Simulation summary

Within r²SCAN, Al8Mn4Dy [#139] is found to have a mean Bader effective charge QB of Dy of 1.44 e, a mean Bader effective charge QB of Mn of -1.19 e and a mean Bader effective charge QB of Al of 0.42 e.
BiLi3O3 [#2] was studied in r²SCAN, where its mean Bader effective charge QB of Li equals 0.89 e, its mean Bader effective charge QB of Bi equals 1.63 e and its mean Bader effective charge QB of O equals -1.43 e.
Within r2SCAN+rVV10, SnAg2Te3 [#36] is found to have a mean Bader effective charge QB of Ag of 0.14 e, a mean Bader effective charge QB of Sn of 0.80 e and a mean Bader effective charge QB of Te of -0.36 e.
C16H10CuN12 [#2] was studied in r2SCAN+rVV10, where its mean Bader effective charge QB of Cu equals 1.22 e, its mean Bader effective charge QB of C equals 0.71 e, its mean Bader effective charge QB of N equals -1.19 e and its mean Bader effective charge QB of H equals 0.18 e.
MgFe3O(PO4)3 [P21/m] was studied in r2SCAN+U, where its mean Bader effective charge QB of Mg equals 1.81 e, its mean Bader effective charge QB of Fe equals 2.01 e, its mean Bader effective charge QB of P equals 3.89 e and its mean Bader effective charge QB of O equals -1.50 e.
Within r2SCAN+rVV10, In2Tl3KI6 [#12] is found to have a mean Bader effective charge QB of K of 0.82 e, a mean Bader effective charge QB of Tl of 0.59 e, a mean Bader effective charge QB of In of 0.63 e and a mean Bader effective charge QB of I of -0.64 e.
Tl3K2RbI6 [#12] was studied in r2SCAN+rVV10, where its mean Bader effective charge QB of Rb equals 0.81 e, its mean Bader effective charge QB of K equals 0.83 e, its mean Bader effective charge QB of Tl equals 0.60 e and its mean Bader effective charge QB of I equals -0.71 e.
PdHf [#63] was studied in r²SCAN, where its mean Bader effective charge QB of Hf equals 1.66 e and its mean Bader effective charge QB of Pd equals -1.66 e.
Pt12Fe3W [#123] was studied in r²SCAN, where its mean Bader effective charge QB of W equals 1.44 e, its mean Bader effective charge QB of Fe equals 1.03 e and its mean Bader effective charge QB of Pt equals -0.38 e.
Within r²SCAN, Al2Y6ON [#225] is found to have a mean Bader effective charge QB of Y of 1.39 e, a mean Bader effective charge QB of Al of -2.30 e, a mean Bader effective charge QB of O of -1.59 e and a mean Bader effective charge QB of N of -2.12 e.
Sr2Cu2Al3 [C2/m] was studied in r²SCAN, where its mean Bader effective charge QB of Sr equals 1.24 e, its mean Bader effective charge QB of Cu equals -1.71 e and its mean Bader effective charge QB of Al equals 0.31 e.
Within r²SCAN, GaBa6Ge2 [#71] is found to have a mean Bader effective charge QB of Ba of 0.95 e, a mean Bader effective charge QB of Ga of -1.83 e and a mean Bader effective charge QB of Ge of -1.76 e.